formula & symmetry & method & wavelength at the reflectance minimum [nm] & reflectance at the dip [%] \\
\hline
In$_{2}$Pd$_{3}$Y & #164 & r²SCAN & 450 & 33 \\
HfPdRhSn & #216 & r²SCAN & 660 & 37 \\
Cl$_{15}$PdZr$_{6}$ & #229 & r²SCAN+rVV10 & 620 & 14 \\
BaPdCu2Ga4 & R-3m & r²SCAN & 430 & 44 \\
AlIrV$_{6}$ & #200 & r²SCAN & 400 & 56 \\
Ti4InGaN2 & P-6m2 & r²SCAN & 740 & 51 \\
Fe2Co & Cmmm & r²SCAN & 410 & 51 \\
Ba3Au2Sn7 & Cmmm & r²SCAN & 410 & 49 \\
CoAl3 & P42/mnm & r²SCAN & 600 & 45 \\
Sc2C & Fd-3m & r²SCAN & 440 & 22 \\
Sr2CaPd3As4 & P-4m2 & r²SCAN & 500 & 26 \\
Ta4WMo3 & Pmmm & r²SCAN & 490 & 47 \\